First-principles data

| Crystal | Symmetry | Case | Method | Result |
|---|---|---|---|---|
| barium metatantalate | P3̄1m, No. 162 | - | HSE06 | net moment 0.00 μB per atom |
| La₃AgSiSe₇ | P6₃, No. 173 | interstitial H | HSE06 | transition level above valence band (+1/-1) 1.20 eV; transition level below conduction band (+1/-1) 1.15 eV |